r2SCAN+U run on TaMo2O6 (space group P42nm, no. 102) finished: cell volume = 213.1 Å³, number of atoms in the cell = 18
MACE-MPA-0 (machine-learned potential) run on Ti3NiSi8 (space group Pm-3m) finished: unit-cell volume (Z = 1) = 197.2 Å³
PET-MAD-S 1.6 (machine-learned potential) run on Na3Pb2Cl8 (space group P-1, no. 2) finished: volume of the unit cell (13 atoms) = 374.6 Å³
DFT (PBEsol) run on KRb3Ag2Sb2 (space group Pm) finished: unit cell volume = 285.5 Å³, number of formula units Z = 1, volume per atom = 35.69 Å³
r2SCAN meta-GGA run on Zr3NbN4 (space group Pm-3m, no. 221) finished: unit cell volume (Z = 1) = 93.60 Å³, volume per atom = 11.70 Å³
r2SCAN+rVV10 run on Zn3AsIBr2 (space group Pm, no. 6) finished: unit-cell volume (Z = 1) = 198.2 Å³, volume per atom = 28.32 Å³
r2SCAN meta-GGA run on Li2CaZrF8 (space group I-4, no. 82) finished: unit cell volume (24 atoms) = 273.6 Å³
DFT (PBEsol) run on Ba5CaMg4 (space group P4/mmm, no. 123) finished: conventional cell volume = 413.8 Å³, number of formula units Z = 1